Computed values

tetragonal Co2 Ga3 Mn1 (space group P4/mmm)
functional: r2SCAN
unit cell volume (6 atoms): 74.40 Å³

cubic manganese silicide (MnSi) (space group Pm3̄m)
functional: optB88-vdW
cell volume (Z = 1): 22.32 Å³
volume per atom: 11.16 Å³